DFT results

Crystal & Space group & Theory & Result \\
\hline
CaLaIrCu & Amm2 & DFT (PBEsol) & conventional cell volume (8 atoms) 181.6 Å³ \\
rock-salt CdTe & Fm-3m & DFT (PBE) & volume of the conventional unit cell 228.0 Å³; number of formula units Z 4; volume per atom 28.50 Å³ \\
LiTiFeH$_6$ & F$\bar{4}$3m & r2SCAN meta-GGA & unit cell volume 231.1 Å³; number of formula units Z 4; volume per atom 6.420 Å³ \\
LaScO$_3$ & P3m1 & DFT (PBE) & unit-cell volume 71.05 Å³; number of atoms in the cell 5 \\
zinc-blende ZrC & F$\bar{4}$3m & DFT (PBE) & cell volume 132.3 Å³; number of formula units Z 4; volume per atom 16.53 Å³ \\
rock-salt GaN & - & HISS & cell volume 73.00 Å³; number of formula units Z 4; volume per atom 9.124 Å³ \\
NaFe$_4$S$_2$ & P4$_2$/mnm & r2SCAN meta-GGA & volume of the unit cell 199.4 Å³; number of formula units Z 2 \\
Li$_2$SeBr$_6$ & P4$_2$/mnm & HSEsol & volume of the unit cell (Z = 2) 460.4 Å³ \\
InZrSe$_3$ & P$\bar{3}$m1 & r2SCAN+rVV10 & unit-cell volume (Z = 2) 270.1 Å³; volume per atom 27.01 Å³ \\
Sr$_2$AgGe$_2$Si & Fmmm & r2SCAN meta-GGA & conventional cell volume 1189 Å³; number of formula units Z 8 \\
Ba$_2$Ni & R$\bar{3}$m & SevenNet-0 (machine-learned potential) & unit cell volume (hexagonal axes, 9 atoms) 403.7 Å³ \\
Ti$_2$CdC & P6$_3$/mmc & DFT (PBEsol) & cell volume V (Z = 2) 116.3 Å³ \\
Mo$_2$SiP & Pmn2$_1$ & PET-MAD-S 1.6 (machine-learned potential) & volume of the unit cell (Z = 2) 116.8 Å³ \\
InGeSiAs & Cc & r2SCAN meta-GGA & unit cell volume 399.7 Å³; number of formula units Z 4 \\
FeTiO$_3$ & Cc & r2SCAN+U & volume of the unit cell 210.6 Å³; number of atoms in the cell 20 \\
Ti$_2$V$_2$Si$_3$Ge & Pm & PET-MAD-S 1.6 (machine-learned potential) & cell volume V 113.2 Å³; number of atoms in the cell 8 \\